DFT results

Q: What does r2SCAN+SOC give for TiTaZn4 (space group P4/mmm)?
A: The conventional cell volume (6 atoms) is 89.12 Å³.

Task: estimate the PET-OMat-S (machine-learned potential) result for Ti2PdRhZn2In2 (space group P-4m2).
Answer: conventional cell volume (8 atoms) 132.1 Å³

Q: What does r2SCAN+D4 give for As2O3 (space group Pna2_1)?
A: The conventional cell volume is 330.2 Å³ and the number of atoms in the cell is 20.

Q: What does r2SCAN+rVV10 give for Rb3La3CeS8 (space group R-3m)?
A: The conventional cell volume (hexagonal axes, 45 atoms) is 1434 Å³ and the volume per atom is 31.86 Å³.

Task: estimate the HSEsol result for β-Ga2Se3 (space group Cc).
Answer: conventional cell volume 486.2 Å³ and number of atoms in the cell 20

Q: What does r2SCAN give for HfZrIn6 (space group P4/mmm)?
A: The conventional cell volume is 354.6 Å³, the number of atoms in the cell is 16 and the volume per atom is 22.16 Å³.

Q: What does PBEsol give for PdSnF6 (space group R-3m)?
A: The conventional cell volume (hexagonal axes) is 310.4 Å³ and the number of atoms in the cell is 24.

Task: estimate the PBE result for antiperovskite Cr3PtN.
Answer: conventional cell volume (5 atoms) 56.53 Å³ and volume per atom 11.31 Å³

Q: What does PBE give for Hf7Os4Ir5Sn4 (space group R3m)?
A: The conventional cell volume (hexagonal axes, 60 atoms) is 1118 Å³.

Task: estimate the PBEsol result for InGa3TiSb5 (space group R3m).
Answer: conventional cell volume (hexagonal axes) 904.1 Å³, number of formula units Z 3 and volume per atom 30.14 Å³

Task: estimate the PET-MAD-S 1.6 (machine-learned potential) result for Au2CuBi (space group P4/mmm).
Answer: conventional cell volume 76.91 Å³, number of formula units Z 1 and volume per atom 19.23 Å³

Task: estimate the r2SCAN result for Mn9Ir4Pd7 (space group P4mm).
Answer: conventional cell volume 285.8 Å³ and number of atoms in the cell 20

Task: estimate the MACE-MPA-0 (machine-learned potential) result for Heusler Ni2ZnGe.
Answer: conventional cell volume (Z = 4) 197.8 Å³ and volume per atom 12.36 Å³

Q: What does r2SCAN+U give for Cs2Mn2O3(SeO3)2 (space group R3m)?
A: The conventional cell volume (hexagonal axes, Z = 3) is 728.6 Å³.

Q: What does PBEsol give for Rh3Ni7 (space group C2/m)?
A: The conventional cell volume (Z = 2) is 229.1 Å³.

Q: What does r2SCAN give for BaLa2In2O7 (space group P4_2/mnm)?
A: The conventional cell volume (Z = 4) is 734.4 Å³.